DFT results

formula; space group; method; result
Hf9Co11; I4/m; PBEsol; "conventional cell volume 578.6 Å³; number of atoms in the cell 40"
AsPbSc₄Te₂; P2/m, monoclinic; r2SCAN+rVV10; "volume of the conventional unit cell (Z = 1) 194.1 Å³; volume per atom 24.26 Å³"